Calculated properties

Q: What does DFT (r2SCAN) give for calcium superoxide (Ca(O$_2$)$_2$) in P4/mmm, tetragonal?
A: The volume of the conventional unit cell (Z = 1) is 66.45 Å³ and the volume per atom is 13.29 Å³.

Task: estimate the GFN1-xTB (tight binding) result for gallium(III) phosphide (GaP) in Pa$\bar{3}$, cubic.
Answer: conventional cell volume 335.4 Å³ and number of formula units Z 8

Task: estimate the DFT-PBE result for VCoB$_3$ in Cmcm, orthorhombic.
Answer: cell volume (20 atoms) 169.4 Å³

Q: What does DFT (r2SCAN) give for CaGdTl$_2$ in P4/mmm, tetragonal?
A: The conventional cell volume (Z = 1) is 112.6 Å³ and the volume per atom is 28.14 Å³.

Task: estimate the DFT (LDA) result for MnZn$_3$ in P4/mmm, tetragonal.
Answer: cell volume V 50.59 Å³ and number of atoms in the cell 4

Q: What does DFT (r2SCAN) give for Hf$_3$VO$_8$ in Immm, orthorhombic?
A: The volume of the unit cell is 285.1 Å³ and the number of atoms in the cell is 24.

Task: estimate the MACE-MPA-0+D3(BJ) (machine-learned potential) result for ZrSnO$_4$ in I4$_1$/a, tetragonal.
Answer: unit cell volume 281.7 Å³ and number of formula units Z 4

Q: What does hybrid DFT (HSE06) give for chalcopyrite cadmium silicon diarsenide?
A: The unit cell volume is 383.5 Å³, the number of formula units Z is 4 and the volume per atom is 23.97 Å³.

Task: estimate the DFT (LDA) result for CdO in P4/nmm.
Answer: unit cell volume 49.43 Å³ and number of formula units Z 2

Q: What does DFT (r2SCAN) give for GaTeS in P2$_1$/c, monoclinic?
A: The volume of the unit cell (Z = 4) is 297.3 Å³ and the volume per atom is 24.77 Å³.

Task: estimate the DFT (r2SCAN) result for Bi$_{13}$O$_{20}$ in I23, cubic.
Answer: cell volume (66 atoms) 1100 Å³

Q: What does DFT-PBE give for ZnAl$_2$Se$_2$Te$_2$ in C2, monoclinic?
A: The cell volume V (14 atoms) is 401.6 Å³.

Task: estimate the HSE06+D3 result for Li$_5$SrMgBi$_2$Sb in R3m, rhombohedral.
Answer: volume of the unit cell (hexagonal axes) 633.9 Å³ and number of atoms in the cell 30

Task: estimate the DFT (r2SCAN) result for Y$_2$CoN$_3$ in Immm, orthorhombic.
Answer: unit-cell volume 149.9 Å³, number of atoms in the cell 12 and volume per atom 12.49 Å³

Task: estimate the vdW-DF2 result for Ba$_2$SrAs$_2$ in P$\bar{3}$m1, trigonal.
Answer: unit cell volume 198.2 Å³ and number of atoms in the cell 5

Task: estimate the PET-OMat-S (machine-learned potential) result for YHfNi in P4/nmm, tetragonal.
Answer: cell volume 129.9 Å³, number of formula units Z 2 and volume per atom 21.66 Å³